GeNV3 in Cmcm, Se at infinite dilution / r²SCAN (remark: it replaces Ge) / E_sol at the solubility limit 1.56 eV / volume change 0.9 Å³ per solute atom
ZrCuSiP in P4/nmm, dilute Sb solute / r²SCAN (remark: it replaces Si) / E_sol at the solubility limit 1.02 eV / volume change 9.6 Å³ per solute atom
2H AlCu3 martensite, Fe at infinite dilution / r²SCAN (remark: it replaces Cu) / E_sol at the solubility limit 0.60 eV / volume change 1.1 Å³ per solute atom / solute magnetic moment 2.7 μ_B
Ge2Ni in Cmce, dilute B_{Ge} defect / r²SCAN / E_sol at the solubility limit 1.65 eV / volume change -10.5 Å³ per solute atom